RbBa2PuO6 (space group P21/c) by r2SCAN meta-GGA => unit-cell volume (Z = 2) 370.6 Å³
LaSc2GaN4 (space group I-42m) by r2SCAN meta-GGA => unit-cell volume 230.9 Å³, number of formula units Z 2, volume per atom 14.43 Å³
HfZrTiO₆ (hafnium zirconium titanium oxide) (space group P3m1) by r2SCAN+D3(BJ) => unit-cell volume (9 atoms) 119.1 Å³
hexagonal GST225 (space group P3̄m1) by vdW-DF3-opt2 => unit-cell volume 271.7 Å³, number of atoms in the cell 9
Au₂PbSb (gold lead antimonide) (space group P4/mmm) by optB88-vdW => unit-cell volume (Z = 1) 101.8 Å³
NaRb₅O₂Te (space group P4/mmm) by LAK => unit-cell volume (Z = 1) 326.2 Å³
CdNSe2S (space group P-1) by rVV10 => unit-cell volume 210.0 Å³, number of atoms in the cell 10, volume per atom 21.00 Å³
Ta-W-Al compound Ta₃W₂Al (space group P4/mmm) by r2SCAN meta-GGA => unit-cell volume (Z = 1) 100.8 Å³, volume per atom 16.80 Å³
B2 ZrRu (space group Pm3̄m) by r2SCAN meta-GGA => unit-cell volume 34.62 Å³, number of formula units Z 1
NaCl-type stannous sulfide by DFT (PBE) => unit-cell volume 202.6 Å³, number of atoms in the cell 8
Ta-Nb-Pt compound TaNbPt₂ (space group C2/m) by PET-OMAD-S (machine-learned potential) => unit-cell volume 254.6 Å³, number of formula units Z 4
perovskite barium zirconium trisulfide by revPBE+D3 => unit-cell volume 486.4 Å³, number of atoms in the cell 20
chalcopyrite zinc germanium diarsenide (space group I4̄2d) by DFT (PBEsol) => unit-cell volume 358.2 Å³, number of formula units Z 4
Li₈O₁₃S₃ (space group Fm3̄c) by r2SCAN meta-GGA => unit-cell volume 2068 Å³, number of atoms in the cell 192
CrTcSbO6 (space group P42nm) by r2SCAN+U => unit-cell volume (Z = 2) 196.7 Å³, volume per atom 10.93 Å³
LiBSiO4 (space group I-4) by DFT (PBEsol) => unit-cell volume (Z = 2) 132.4 Å³
LuMn₂Sb₂ (lutetium manganese antimonide) (space group P3̄m1) by r2SCAN meta-GGA => unit-cell volume 120.1 Å³, number of atoms in the cell 5
LaZrSbO6 (space group P312) by DFT (PBEsol) => unit-cell volume (9 atoms) 129.3 Å³
Fe-Au-Al compound FeAuAl₂ (space group P4/mmm) by r2SCAN meta-GGA => unit-cell volume 56.88 Å³, number of atoms in the cell 4
UCN (space group C2/m) by r2SCAN meta-GGA => unit-cell volume 160.3 Å³, number of formula units Z 4
Zr-Nb-Cu-Sn compound ZrNbCu₂Sn₄ (space group P4mm) by r2SCAN meta-GGA => unit-cell volume 154.9 Å³, number of formula units Z 1, volume per atom 19.36 Å³
Ga2Al2P3Sb (space group P3m1) by DFT (PBEsol) => unit-cell volume 177.7 Å³, number of atoms in the cell 8
Ir₂Si₃ (iridium silicide) (space group Pca2₁) by r2SCAN meta-GGA => unit-cell volume (Z = 4) 287.8 Å³
TaSeS (space group Pnma) by r2SCAN+rVV10 => unit-cell volume 253.1 Å³, number of formula units Z 4, volume per atom 21.09 Å³